Simulation summary

Within DFT (r2SCAN), BaSiF6 (R-3m) is found to have a hole self-trapping energy of 1.35 eV and a depth of the self-trapped hole's level of 3.72 eV.